1. NbRu₃TaZr in P4mm: r2SCAN density 11.33 g/cm^3, mean nearest-neighbour (NN) spacing 2.719 Å, cell length a 3.123 Å, cell parameter along the c axis 10.04 Å, ⟨dNN⟩ (Zr site, 8-fold coordination) 2.878 Å